Simulation summary

[DFT (r2SCAN)] cubic ZrNi4Ir (#216): cell volume V (24 atoms) = 301.7 Å³, volume per atom = 12.57 Å³
[DFT-PBEsol] triclinic FePdNi3 (#2): cell volume V = 115.0 Å³, number of atoms in the cell = 10
[DFT (LDA)] hexagonal AlB3As4 (#187): conventional cell volume = 161.7 Å³, number of atoms in the cell = 8
[DFT (r2SCAN)] orthorhombic NaAuO2 (sodium aurate) (#63): unit-cell volume (Z = 4) = 234.7 Å³
[DFT-PBEsol] monoclinic Li2BaCd2SiGe (#12): cell volume (Z = 4) = 608.9 Å³
[DFT-PBE] tetragonal Sr5Sn3 (#140): unit-cell volume = 1225 Å³, number of atoms in the cell = 32
[PET-OMat-S (machine-learned potential)] tetragonal Nb2VMoCr8 (#115): cell volume V = 161.0 Å³, number of atoms in the cell = 12, volume per atom = 13.42 Å³
[SCAN+rVV10] tetragonal Ni2CuSb (#123): volume of the unit cell = 51.33 Å³, number of formula units Z = 1
[PET-OMat-S (machine-learned potential)] tetragonal CoNi2Cu (#119): volume of the unit cell = 88.19 Å³, number of formula units Z = 2
[SevenNet-l3i5 (machine-learned potential)] triclinic FeN4 (iron tetranitride) (#2) (remark: doubtful: it relaxed to a cell whose proportions differ from the given one's by over 8%): unit-cell volume (5 atoms) = 36.46 Å³, volume per atom = 7.293 Å³
[PET-OMat-S (machine-learned potential)] tetragonal TaAgAl (#107): volume of the conventional unit cell = 101.8 Å³, number of atoms in the cell = 6
[PET-MAD-S 1.6 (machine-learned potential)] trigonal InAlAsSb (#156): cell volume (4 atoms) = 115.7 Å³, volume per atom = 28.92 Å³
[DFT (r2SCAN)] B2 CuPd (Pm-3m): unit cell volume = 26.46 Å³, number of formula units Z = 1, volume per atom = 13.23 Å³
[DFT (r2SCAN)] rhombohedral Bi (R-3m): unit cell volume (hexagonal axes) = 220.3 Å³, number of atoms in the cell = 6, volume per atom = 36.72 Å³
[PW91] wurtzite ZnO (P63mc): cell volume V (Z = 2) = 48.95 Å³
[SevenNet-0 (machine-learned potential)] monoclinic LiTaO3 (lithium metatantalate) (#12): unit cell volume = 247.0 Å³, number of atoms in the cell = 20
[DFT-PBEsol] orthorhombic TaMoW2 (#47): volume of the unit cell = 63.99 Å³, number of atoms in the cell = 4
[SevenNet-0 (machine-learned potential)] orthorhombic Zr6Cr3Ir2Pt (#65): conventional cell volume (Z = 2) = 419.8 Å³, volume per atom = 17.49 Å³
[DFT-PBEsol] cubic Pd2Si (dipalladium silicide) (#225): cell volume V (Z = 4) = 180.9 Å³
[DFT (r2SCAN)] Cu2CdIn2Se5 (Cm): unit cell volume = 508.0 Å³, number of formula units Z = 2
[DFT (r2SCAN)] rhombohedral Zn3FeTi4O12 (#146): unit cell volume (hexagonal axes, 60 atoms) = 616.8 Å³
[DFT (r2SCAN)] tetragonal Rb2LiOCl (#123): volume of the conventional unit cell (5 atoms) = 119.9 Å³
[DFT-PBE] monoclinic PbGeS3 (#14): conventional cell volume (20 atoms) = 594.0 Å³
[revPBE] SnO2 (P42/nmc): unit cell volume = 72.94 Å³, number of atoms in the cell = 6